compound & space group & case & theory & result \\
\hline
Ti$_6$N & P-31m, no. 162 & - & r²SCAN & density of states within about 0.2 eV of the Fermi level 0.725 states/eV per atom \\
interface of LaInO$_3$ with SrSnO$_3$ on a (001) LaInO$_3$ substrate & - & - & a dielectric-dependent hybrid+SOC & hole barrier from the first layer into the second 0.650 eV; calculated first layer's gap 4.78 eV; calculated second layer's gap 3.94 eV \\
Z-phase TaCrN & P4/nmm, no. 129 & -1.5% biaxial strain in the (001) plane & r²SCAN+rVV10 & density of states within about 0.2 eV of the Fermi level 0.327 states/eV per atom; energy relative to the unstrained cell 13.47 meV/atom; mean in-plane stress, positive in tension -13.44 GPa \\
ZrNbGa$_6$ & P4/mmm, no. 123 & - & r²SCAN & reflectance (450 nm) 57 %; reflectance (550 nm) 54 %; reflectance (633 nm) 51 %; reflectance (650 nm) 51 % \\